Ag2Au5Al in Pbam by r²SCAN → distance to the convex hull 20 meV atom⁻¹, cohesive energy (E_coh) 3.45 eV atom⁻¹, electronic density of states at the Fermi level N(EF) 0.28 per eV per atom, band value of the electronic specific heat coefficient 5.36 mJ/(mol K²), volumetric mass density 14.82 g/cm³, formation enthalpy with spin-orbit coupling -0.148 eV atom⁻¹
La2Pt3 in Fdd2 by r²SCAN → distance to the convex hull 47 meV atom⁻¹, cohesive energy (E_coh) 6.14 eV atom⁻¹, electronic density of states at the Fermi level N(EF) 0.44 per eV per atom, band value of the electronic specific heat coefficient 5.25 mJ/(mol K²), volumetric mass density 12.8 g/cm³, formation enthalpy with spin-orbit coupling -1.126 eV atom⁻¹